{"compound": "ScSeS", "space_group": "C2/m", "system": "free holes", "method": "HSE06 + spin-orbit coupling", "Seebeck coefficient at 600 K (doping 1e+18 per cm³) [μV/K]": 664, "Seebeck coefficient at 600 K (doping 1e+19 per cm³) [μV/K]": 468, "Seebeck coefficient at 600 K (doping 1e+20 per cm³) [μV/K]": 285, "Seebeck coefficient at 600 K (doping 1e+21 per cm³) [μV/K]": 132}
{"compound": "SrSe2O5", "space_group": "P-1", "system": "electrons", "method": "HSE06 + spin-orbit coupling", "Seebeck coefficient at 600 K (doping 1e+18 per cm³) [μV/K]": -701, "Seebeck coefficient at 600 K (doping 1e+19 per cm³) [μV/K]": -503, "Seebeck coefficient at 600 K (doping 1e+20 per cm³) [μV/K]": -305, "Seebeck coefficient at 600 K (doping 1e+21 per cm³) [μV/K]": -114}
{"compound": "ordered In₀.₂Ga₀.₈Sb", "space_group": "R3m", "system": "free holes", "method": "HSE06 + spin-orbit coupling", "Seebeck coefficient at 600 K (doping 1e+18 per cm³) [μV/K]": 177, "Seebeck coefficient at 600 K (doping 1e+19 per cm³) [μV/K]": 242, "Seebeck coefficient at 600 K (doping 1e+20 per cm³) [μV/K]": 98}
{"compound": "Rb₃Au₃Sb₂ (rubidium gold antimonide)", "space_group": "R3̄m", "system": "free holes", "method": "HSE06 + spin-orbit coupling", "Seebeck coefficient at 600 K (doping 1e+18 per cm³) [μV/K]": 678, "Seebeck coefficient at 600 K (doping 1e+19 per cm³) [μV/K]": 480, "Seebeck coefficient at 600 K (doping 1e+20 per cm³) [μV/K]": 282, "Seebeck coefficient at 600 K (doping 1e+21 per cm³) [μV/K]": 95}
{"compound": "Ba2CaTeO6", "space_group": "Fm-3m", "system": "holes", "method": "r²SCAN + spin-orbit coupling", "Seebeck coefficient at 600 K (doping 1e+18 per cm³) [μV/K]": 824, "Seebeck coefficient at 600 K (doping 1e+19 per cm³) [μV/K]": 626, "Seebeck coefficient at 600 K (doping 1e+20 per cm³) [μV/K]": 428, "Seebeck coefficient at 600 K (doping 1e+21 per cm³) [μV/K]": 230}
{"compound": "ordered CdSe₀.₂S₀.₈", "space_group": "R3m", "system": "conduction-band electrons", "method": "r²SCAN + spin-orbit coupling", "Seebeck coefficient at 600 K (doping 1e+18 per cm³) [μV/K]": -341, "Seebeck coefficient at 600 K (doping 1e+19 per cm³) [μV/K]": -160, "Seebeck coefficient at 600 K (doping 1e+20 per cm³) [μV/K]": -51}
{"compound": "neodymium aluminate", "space_group": "R3̄c", "system": "free holes", "method": "HSE06 hybrid DFT", "Seebeck coefficient at 600 K (doping 1e+18 per cm³) [μV/K]": 802, "Seebeck coefficient at 600 K (doping 1e+19 per cm³) [μV/K]": 604, "Seebeck coefficient at 600 K (doping 1e+20 per cm³) [μV/K]": 407, "Seebeck coefficient at 600 K (doping 1e+21 per cm³) [μV/K]": 217}
{"compound": "Y₃AlO₆ (yttrium aluminum oxide)", "space_group": "R3̄", "system": "free holes", "method": "r²SCAN + spin-orbit coupling", "Seebeck coefficient at 600 K (doping 1e+18 per cm³) [μV/K]": 772, "Seebeck coefficient at 600 K (doping 1e+19 per cm³) [μV/K]": 574, "Seebeck coefficient at 600 K (doping 1e+20 per cm³) [μV/K]": 376, "Seebeck coefficient at 600 K (doping 1e+21 per cm³) [μV/K]": 182}
{"compound": "BiIn₃S₆ (bismuth indium sulfide)", "space_group": "P2₁/m", "system": "free holes", "method": "r²SCAN + spin-orbit coupling", "Seebeck coefficient at 600 K (doping 1e+18 per cm³) [μV/K]": 674, "Seebeck coefficient at 600 K (doping 1e+19 per cm³) [μV/K]": 476, "Seebeck coefficient at 600 K (doping 1e+20 per cm³) [μV/K]": 279}
{"compound": "irarsite (IrAsS)", "space_group": "P2₁3", "system": "conduction-band electrons", "method": "r²SCAN + spin-orbit coupling", "Seebeck coefficient at 600 K (doping 1e+18 per cm³) [μV/K]": -573, "Seebeck coefficient at 600 K (doping 1e+19 per cm³) [μV/K]": -378, "Seebeck coefficient at 600 K (doping 1e+20 per cm³) [μV/K]": -212, "Seebeck coefficient at 600 K (doping 1e+21 per cm³) [μV/K]": -154}
{"compound": "wurtzite-stannite CdCu₂SiSe₄", "system": "conduction-band electrons", "method": "HSE06 + spin-orbit coupling", "Seebeck coefficient at 600 K (doping 1e+18 per cm³) [μV/K]": -338, "Seebeck coefficient at 600 K (doping 1e+19 per cm³) [μV/K]": -158, "Seebeck coefficient at 600 K (doping 1e+20 per cm³) [μV/K]": -50}
{"compound": "CaAuP (calcium gold phosphide)", "space_group": "P6₃/mmc", "system": "free holes", "method": "r²SCAN + spin-orbit coupling", "remark": "The undoped crystal's own electrons and holes change the coefficient by 10 μV/K or more up to 10²⁰ per cm³ at 300 K, up to 10²⁰ at 600 K and up to 10²⁰ at 900 K, and the second set's often at heavier doping and lower temperature too. Those values, of which some even have their sign reversed, hang on the overlap, and on giving electrons and holes the same relaxation time. r2SCAN can close a real gap", "Seebeck coefficient at 600 K (doping 1e+18 per cm³) [μV/K]": -27, "Seebeck coefficient at 600 K (doping 1e+19 per cm³) [μV/K]": -25, "Seebeck coefficient at 600 K (doping 1e+20 per cm³) [μV/K]": -7, "Seebeck coefficient at 600 K (doping 1e+21 per cm³) [μV/K]": 36}